Computed values

According to HSE06 + SOC, barium phosphide (BaP3) (space group C2/m, No. 12) has a Seebeck coefficient along the most conductive principal axis at 600 K without doping of -347 μV K⁻¹, a Seebeck coefficient along the most conductive principal axis at 900 K without doping of -337 μV K⁻¹, a Seebeck coeff. (intrinsic, 2nd most conductive direction, 600 K) of -587 μV K⁻¹, a Seebeck coeff. (intrinsic, 2nd most conductive direction, 900 K) of -394 μV K⁻¹, a thermopower S at 600 K (undoped, direction of third-highest electrical conductivity) of -411 μV K⁻¹ and a thermopower S at 900 K (undoped, direction of third-highest electrical conductivity) of -282 μV K⁻¹.
According to r²SCAN + SOC, lead oxide (Pb2O3) (space group P21/c, No. 14) (remark: The undoped crystal's own electrons and holes change the coefficient by 10 μV/K or more up to 10¹⁸ per cm³ at 900 K, and the second set's often at heavier doping and lower temperature too. Those values hang on the gap, and on giving electrons and holes the same relaxation time. r2SCAN usually makes a gap too narrow. HSE06 gives these bands a gap of 1.97 eV) has a Seebeck coefficient along the most conductive principal axis at 900 K without doping of -559 μV K⁻¹, a Seebeck coeff. (intrinsic, 2nd most conductive direction, 900 K) of -459 μV K⁻¹ and a thermopower S at 900 K (undoped, direction of third-highest electrical conductivity) of 190 μV K⁻¹.
At the r²SCAN + SOC level, Sc2Te3 (space group P21/m) (remark: The undoped crystal's own electrons and holes change the coefficient by 10 μV/K or more up to 10¹⁸ per cm³ at 300 K, up to 10¹⁹ at 600 K and up to 10²⁰ at 900 K, and the second set's often at heavier doping and lower temperature too. Those values hang on the gap, and on giving electrons and holes the same relaxation time. r2SCAN usually makes a gap too narrow. HSE06 gives these bands a gap of 0.56 eV) shows a thermopower S at 300 K (undoped, direction of third-highest electrical conductivity) of 298 μV K⁻¹, a thermopower S at 600 K (undoped, direction of third-highest electrical conductivity) of 252 μV K⁻¹ and a thermopower S at 900 K (undoped, direction of third-highest electrical conductivity) of 221 μV K⁻¹.
According to HSE06 + SOC, InSbS (space group Cm) has a S (undoped, 600 K) of -372 μV K⁻¹ and a S (undoped, 900 K) of -256 μV K⁻¹.
According to HSE06 + SOC, magnesium mercury telluride (Mg2HgTe3) (space group Cc, No. 9) has a S (undoped, 900 K) of -611 μV K⁻¹.
According to HSE06 + SOC, beryllium zinc tin arsenide (BeZnSn2As4) (space group I-42m, No. 121) has an intrinsic Saa(600 K) of -315 μV K⁻¹, an intrinsic Saa(900 K) of -251 μV K⁻¹, a Seebeck coefficient along c at zero doping and T = 600 K of -359 μV K⁻¹ and a Seebeck coefficient along c at zero doping and T = 900 K of -242 μV K⁻¹.
According to r²SCAN + SOC, sodium cadmium antimonide (NaCdSb) (space group Pnma, No. 62) (remark: The undoped crystal's own electrons and holes change the coefficient by 10 μV/K or more up to 10¹⁸ per cm³ at 300 K, up to 10¹⁹ at 600 K and up to 10²⁰ at 900 K, and the second set's often at heavier doping and lower temperature too. Those values, of which some even have their sign reversed, hang on the gap, and on giving electrons and holes the same relaxation time. r2SCAN usually makes a gap too narrow. HSE06 gives these bands a gap of 0.43 eV) has a Seebeck coefficient along c at zero doping and T = 300 K of -415 μV K⁻¹, a Seebeck coefficient along c at zero doping and T = 600 K of -249 μV K⁻¹ and a Seebeck coefficient along c at zero doping and T = 900 K of -201 μV K⁻¹.
According to r²SCAN + SOC, strontium yttrium scandium telluride (SrYScTe4) (space group P2/m, No. 10) (remark: The undoped crystal's own electrons and holes change the coefficient by 10 μV/K or more up to 10¹⁸ per cm³ at 600 K and up to 10¹⁹ at 900 K, and the second set's often at heavier doping and lower temperature too. Those values hang on the gap, and on giving electrons and holes the same relaxation time. r2SCAN usually makes a gap too narrow. HSE06 gives these bands a gap of 0.73 eV) has a S (undoped, 300 K) of 142 μV K⁻¹, a S (undoped, 600 K) of 47 μV K⁻¹ and a S (undoped, 900 K) of 11 μV K⁻¹.
According to r²SCAN + SOC, WC-type ZrTe (remark: The undoped crystal's own electrons and holes change the coefficient by 10 μV/K or more up to 10²⁰ per cm³ at 300 K, up to 10²⁰ at 600 K and up to 10²¹ at 900 K, and the second set's often at heavier doping and lower temperature too. Those values hang on the overlap, and on giving electrons and holes the same relaxation time. r2SCAN can close a real gap. HSE06 gives these bands no gap) has an intrinsic Saa(300 K) of 29 μV K⁻¹, an intrinsic Saa(600 K) of 41 μV K⁻¹, an intrinsic Saa(900 K) of 34 μV K⁻¹, a Seebeck coefficient along c at zero doping and T = 300 K of 49 μV K⁻¹, a Seebeck coefficient along c at zero doping and T = 600 K of 43 μV K⁻¹ and a Seebeck coefficient along c at zero doping and T = 900 K of 12 μV K⁻¹.
At the r²SCAN + SOC level, AgAlSiTe4 (space group I-4) shows an intrinsic Saa(600 K) of -22 μV K⁻¹, an intrinsic Saa(900 K) of -57 μV K⁻¹, a Seebeck coefficient along c at zero doping and T = 600 K of -390 μV K⁻¹ and a Seebeck coefficient along c at zero doping and T = 900 K of -303 μV K⁻¹.
According to r²SCAN + SOC, Zn2OS (space group I-42d, No. 122) has an intrinsic Saa(900 K) of -809 μV K⁻¹ and a Seebeck coefficient along c at zero doping and T = 900 K of -724 μV K⁻¹.
At the HSE06 + SOC level, WSeS (space group P-6m2) shows an intrinsic Saa(600 K) of -226 μV K⁻¹ and an intrinsic Saa(900 K) of -179 μV K⁻¹.
At the HSE06 + SOC level, barium bismuth oxide (BaBi2O5) (space group Cmcm, No. 63) shows a Seebeck coefficient along c at zero doping and T = 300 K of -3 μV K⁻¹, a Seebeck coefficient along c at zero doping and T = 600 K of -5 μV K⁻¹ and a Seebeck coefficient along c at zero doping and T = 900 K of -8 μV K⁻¹.
According to r²SCAN + SOC, inverse perovskite Ba3GeO (space group Pnma, No. 62) (remark: The undoped crystal's own electrons and holes change the coefficient by 10 μV/K or more up to 10¹⁹ per cm³ at 600 K and up to 10²⁰ at 900 K, and the second set's often at heavier doping and lower temperature too. Those values hang on the gap, and on giving electrons and holes the same relaxation time. r2SCAN usually makes a gap too narrow. HSE06 gives these bands a gap of 0.57 eV) has a Seebeck coefficient along c at zero doping and T = 300 K of 453 μV K⁻¹, a Seebeck coefficient along c at zero doping and T = 600 K of 228 μV K⁻¹ and a Seebeck coefficient along c at zero doping and T = 900 K of 134 μV K⁻¹.
At the HSE06 + SOC level, silver zinc gallium telluride (AgZn2GaTe4) (space group I-42m, No. 121) shows an intrinsic Saa(900 K) of -465 μV K⁻¹ and a Seebeck coefficient along c at zero doping and T = 900 K of -459 μV K⁻¹.
According to r²SCAN + SOC, Ca2Pd2Ge (space group Fdd2) (remark: The undoped crystal's own electrons and holes change the coefficient by 10 μV/K or more up to 10²⁰ per cm³ at 300 K, up to 10²¹ at 600 K and up to 10²¹ at 900 K, and the second set's often at heavier doping and lower temperature too. Those values, of which some even have their sign reversed, hang on the overlap, and on giving electrons and holes the same relaxation time. HSE06 gives these bands no gap) has an intrinsic Saa(300 K) of 10 μV K⁻¹, an intrinsic Saa(600 K) of 15 μV K⁻¹, an intrinsic Saa(900 K) of 19 μV K⁻¹, a thermoelectric power of the undoped crystal parallel to the b axis at 300 K of -14 μV K⁻¹, a thermoelectric power of the undoped crystal parallel to the b axis at 600 K of -10 μV K⁻¹ and a thermoelectric power of the undoped crystal parallel to the b axis at 900 K of -2 μV K⁻¹.
According to r²SCAN + SOC, titanium selenide (TiSe3) (space group P21/m, No. 11) (remark: The undoped crystal's own electrons and holes change the coefficient by 10 μV/K or more up to 10¹⁹ per cm³ at 300 K, up to 10²⁰ at 600 K and up to 10²⁰ at 900 K, and the second set's often at heavier doping and lower temperature too. Those values, of which some even have their sign reversed, hang on the gap, and on giving electrons and holes the same relaxation time. r2SCAN usually makes a gap too narrow. HSE06 gives these bands a gap of 0.46 eV) has a thermopower S at 300 K (undoped, direction of third-highest electrical conductivity) of -296 μV K⁻¹, a thermopower S at 600 K (undoped, direction of third-highest electrical conductivity) of -194 μV K⁻¹ and a thermopower S at 900 K (undoped, direction of third-highest electrical conductivity) of -145 μV K⁻¹.
According to HSE06 + SOC, cubic BiNa3 has a S (undoped, 300 K) of -65 μV K⁻¹, a S (undoped, 600 K) of -67 μV K⁻¹ and a S (undoped, 900 K) of -86 μV K⁻¹.
At the r²SCAN + SOC level, mercury zinc selenide (HgZnSe2) (space group Pmn21, No. 31) (remark: The undoped crystal's own electrons and holes change the coefficient by 10 μV/K or more up to 10¹⁹ per cm³ at 600 K and up to 10¹⁹ at 900 K, and the second set's often at heavier doping and lower temperature too. Those values, of which some even have their sign reversed, hang on the gap, and on giving electrons and holes the same relaxation time. r2SCAN usually makes a gap too narrow) shows a S (undoped, 300 K) of -404 μV K⁻¹, a S (undoped, 600 K) of -209 μV K⁻¹ and a S (undoped, 900 K) of -147 μV K⁻¹.
According to HSE06 + SOC, zirconium titanium nitride (ZrTi2N4) (space group Cmcm, No. 63) has a S (undoped, 300 K) of -3 μV K⁻¹, a S (undoped, 600 K) of -6 μV K⁻¹ and a S (undoped, 900 K) of -7 μV K⁻¹.
According to r²SCAN + SOC, 1T-HfS2 (remark: The undoped crystal's own electrons and holes change the coefficient by 10 μV/K or more up to 10¹⁸ per cm³ at 900 K, and the second set's often at heavier doping and lower temperature too. Those values hang on the gap, and on giving electrons and holes the same relaxation time. r2SCAN usually makes a gap too narrow. HSE06 gives these bands a gap of 1.84 eV) has a S (undoped, 900 K) of -125 μV K⁻¹.
At the r²SCAN + SOC level, intermetallic YMgAl (space group P-62m, No. 189) (remark: The undoped crystal's own electrons and holes change the coefficient by 10 μV/K or more up to 10²¹ per cm³ at 300 K, up to 10²¹ at 600 K and up to 10²¹ at 900 K, and the second set's often at heavier doping and lower temperature too. Those values, of which some even have their sign reversed, hang on the overlap, and on giving electrons and holes the same relaxation time. r2SCAN can close a real gap. HSE06 gives these bands no gap) shows a S (undoped, 300 K) of -17 μV K⁻¹, a S (undoped, 600 K) of -26 μV K⁻¹ and a S (undoped, 900 K) of -24 μV K⁻¹.
According to r²SCAN + SOC, Ag2SiS3 (space group Cmc21, No. 36) has an intrinsic Saa(900 K) of -120 μV K⁻¹, a thermoelectric power of the undoped crystal parallel to the b axis at 900 K of -772 μV K⁻¹ and a Seebeck coefficient along c at zero doping and T = 900 K of -824 μV K⁻¹.
According to r²SCAN + SOC, anti-K2NiF4-type Bi2Ba4O (remark: The undoped crystal's own electrons and holes change the coefficient by 10 μV/K or more up to 10¹⁸ per cm³ at 600 K and up to 10¹⁹ at 900 K, and the second set's often at heavier doping and lower temperature too. Those values hang on the gap, and on giving electrons and holes the same relaxation time. r2SCAN usually makes a gap too narrow. HSE06 gives these bands a gap of 0.48 eV) has a S (undoped, 300 K) of 54 μV K⁻¹ and a S (undoped, 600 K) of 23 μV K⁻¹.
According to HSE06 + SOC, GaCuTeSe (space group Cc, No. 9) has a Seebeck coefficient along the most conductive principal axis at 900 K without doping of -455 μV K⁻¹, a Seebeck coeff. (intrinsic, 2nd most conductive direction, 900 K) of -459 μV K⁻¹ and a thermopower S at 900 K (undoped, direction of third-highest electrical conductivity) of -420 μV K⁻¹.